Computed values

Ru₂Sc₂C₃ in C2/m
functional: r2SCAN meta-GGA
remark: metallic, and in good metals electrons carry most of the heat
ratio of bulk to shear moduli (K/G): 1.97
longitudinal speed of sound: 6.98 km s⁻¹
transverse acoustic velocity: 3.85 km s⁻¹
average speed of sound: 4.29 km s⁻¹
Debye temperature: 549 K
minimal lattice thermal conductivity (k_min): 1.5 W m⁻¹ K⁻¹

Ir₃YB in Pm3̄m
functional: r2SCAN meta-GGA
remark: metallic, and in good metals electrons carry most of the heat
ratio of bulk to shear moduli (K/G): 2.05
longitudinal speed of sound: 5.07 km s⁻¹
transverse acoustic velocity: 2.76 km s⁻¹
average speed of sound: 3.07 km s⁻¹
Debye temperature: 373 K
minimal lattice thermal conductivity (k_min): 0.98 W m⁻¹ K⁻¹